Calculated properties

Within HSE06, NpCe$_{2}$K$_{3}$N$_{6}$ [C2/m, monoclinic] is found to have a computed direct gap E$_{g}$^dir of 2.41 eV, a computed E$_{g}$ (with SOC) of 2.21 eV and a computed minimum direct band gap with spin-orbit coupling of 2.23 eV.
Within HSE06, Rb2TlGe2Cl7 [C2/m] is found to have a computed direct gap E$_{g}$^dir of 2.25 eV, a computed E$_{g}$ (with SOC) of 2.18 eV and a computed minimum direct band gap with spin-orbit coupling of 2.20 eV.
Within HSE06, Cs2VO4H [Cmc21] is found to have a computed direct gap E$_{g}$^dir of 5.23 eV and a computed E$_{g}$ (with SOC) of 5.22 eV.
Within HSE06, SnSr$_{2}$Se$_{4}$ [P2$_{1}$/c, monoclinic] is found to have a computed direct gap E$_{g}$^dir of 1.95 eV, a computed E$_{g}$ (with SOC) of 1.92 eV and a computed minimum direct band gap with spin-orbit coupling of 1.92 eV.
UY$_{2}$Rb$_{2}$Se$_{6}$ [C2/m, monoclinic] was studied in HSE06, where its computed direct gap E$_{g}$^dir equals 2.71 eV.
C$_{5}$H$_{4}$N$_{4}$O [P2$_{1}$/c, monoclinic] was studied in HSE06, where its computed direct gap E$_{g}$^dir equals 4.24 eV and its computed E$_{g}$ (with SOC) equals 4.21 eV.
Pd$_{2}$CuNa$_{2}$O$_{6}$ [C2/m, monoclinic] was studied in HSE06, where its computed direct gap E$_{g}$^dir equals 2.65 eV.
Within HSE06, Ag2CrS2F [P-3m1] is found to have a computed direct gap E$_{g}$^dir of 1.58 eV.
Cs4CaMg3F12 [R-3m] was studied in HSE06, where its computed direct gap E$_{g}$^dir equals 9.22 eV and its computed E$_{g}$ (with SOC) equals 9.18 eV.
Sc$_{3}$MnAg$_{3}$S$_{8}$ [R$\bar{3}$m, rhombohedral] was studied in HSE06, where its computed direct gap E$_{g}$^dir equals 0.94 eV.
corundum-type dirhodium trioxide was studied in optB86b-vdW, where its computed direct gap E$_{g}$^dir equals 0.88 eV. Measurements on Rh2O3 (III, Pbca) find a band gap of 1.2 eV.
Within HSE06, Cd$_{10}$P$_{2}$O$_{4}$S$_{9}$F$_{4}$ [P$\bar{4}$, tetragonal] is found to have a computed direct gap E$_{g}$^dir of 2.28 eV.
BiAlB$_{2}$O$_{6}$ [C2, monoclinic] was studied in HSE06, where its computed direct gap E$_{g}$^dir equals 6.03 eV, its computed E$_{g}$ (with SOC) equals 5.18 eV and its computed minimum direct band gap with spin-orbit coupling equals 5.37 eV.
Within HSE06, scheelite-type samarium orthovanadate (remark: 4f levels left out) is found to have a computed direct gap E$_{g}$^dir of 4.55 eV and a computed E$_{g}$ (with SOC) of 4.49 eV.
Within HSE06, GdO$_{2}$H$_{2}$Cl [Pnma, orthorhombic] is found to have a computed direct gap E$_{g}$^dir of 6.12 eV.
C$_{7}$H$_{9}$Cl$_{4}$Hg$_{2}$NO [P$\bar{1}$, triclinic] was studied in HSE06, where its computed direct gap E$_{g}$^dir equals 4.20 eV, its computed E$_{g}$ (with SOC) equals 4.12 eV and its computed minimum direct band gap with spin-orbit coupling equals 4.20 eV.